Computed values

Within r²SCAN, tetragonal SnY5Si2 [I4/mcm, tetragonal] is found to have a log moment slope with log volume of -0.43 and a hydrostatic bulk modulus of 65.4 GPa.
FeNi9Pt2 [P4/mmm] was studied in r²SCAN, where its log moment slope with log volume equals 0.58 and its hydrostatic bulk modulus equals 221 GPa.
cubic SnCo6Y12 [Im-3, cubic] was studied in r²SCAN, where its log moment slope with log volume equals 2.88 and its hydrostatic bulk modulus equals 54.3 GPa.
Within r²SCAN, GdCo12B6 [R-3m] is found to have a log moment slope with log volume of 1.05 and a hydrostatic bulk modulus of 219 GPa.
Within r²SCAN, hexagonal ZnNi6Ge [P-6m2, hexagonal] is found to have a log moment slope with log volume of 2.10 and a hydrostatic bulk modulus of 200 GPa.
Within r²SCAN, tetragonal CuCo4Hf5 [P4/mmm, tetragonal] is found to have a log moment slope with log volume of 1.62 and a hydrostatic bulk modulus of 147 GPa.
monoclinic Ga2Zr6C [P21/c, monoclinic] was studied in r²SCAN, where its log moment slope with log volume equals 6.57 and its hydrostatic bulk modulus equals 107 GPa.
CaCuSi [P63/mmc] was studied in r²SCAN, where its log moment slope with log volume equals -10.4 and its hydrostatic bulk modulus equals 63.1 GPa.
monoclinic V3Sc2Si4 [P21/c, monoclinic] was studied in r²SCAN, where its log moment slope with log volume equals 20.8 and its hydrostatic bulk modulus equals 137 GPa.
Within r2SCAN+U, monoclinic Nb2Fe2O7 [C2/m, monoclinic] is found to have a log moment slope with log volume of 0.05 and a hydrostatic bulk modulus of 87.4 GPa.
Within r2SCAN+rVV10, rhombohedral AlPtCaBa [R3m, rhombohedral] is found to have a log moment slope with log volume of -3.09 and a hydrostatic bulk modulus of 23.5 GPa.
hexagonal Ru7Co [P-6m2, hexagonal] was studied in r²SCAN, where its log moment slope with log volume equals 4.40 and its hydrostatic bulk modulus equals 311 GPa.
Within r²SCAN, monoclinic Ga2Cr2V3 [C2/m, monoclinic] is found to have a log moment slope with log volume of 3.45 and a hydrostatic bulk modulus of 112 GPa.
hexagonal Nb3FeS6 [P6322, hexagonal] was studied in r²SCAN, where its log moment slope with log volume equals 0.07 and its hydrostatic bulk modulus equals 79.6 GPa.
Zr5TaFe4 [P4/mmm] was studied in r²SCAN, where its log moment slope with log volume equals 3.53 and its hydrostatic bulk modulus equals 123 GPa.
Within r²SCAN, rhombohedral Mg8Sc3 [R-3m, rhombohedral] is found to have a log moment slope with log volume of 1.82 and a hydrostatic bulk modulus of 45.7 GPa.
La3ZnSi [P-1] was studied in r²SCAN, where its log moment slope with log volume equals 6.00 and its hydrostatic bulk modulus equals 32.3 GPa.
Within r²SCAN, orthorhombic Mn2MoB4 [Immm, orthorhombic] is found to have a log moment slope with log volume of 1.83 and a hydrostatic bulk modulus of 259 GPa.
Within r²SCAN, monoclinic ordered Ba0.5Sr0.5 [P21/m, monoclinic] is found to have a log moment slope with log volume of 0.26 and a hydrostatic bulk modulus of 9.8 GPa.
Within r²SCAN, hexagonal Ru3YSi2 [P6/mmm, hexagonal] is found to have a log moment slope with log volume of 3.37 and a hydrostatic bulk modulus of 192 GPa.
monoclinic CoFe5 [C2/m, monoclinic] was studied in r²SCAN, where its log moment slope with log volume equals 0.46 and its hydrostatic bulk modulus equals 191 GPa.
Within r²SCAN, rhombohedral Mn4GeSe8 [R-3m, rhombohedral] is found to have a log moment slope with log volume of 0.36 and a hydrostatic bulk modulus of 36.5 GPa.
tetragonal Zn2Pt3Mn [P4/mmm, tetragonal] was studied in r²SCAN, where its log moment slope with log volume equals 0.41 and its hydrostatic bulk modulus equals 189 GPa.
Zr8Co2IrCu [C222] was studied in r²SCAN, where its log moment slope with log volume equals 5.95.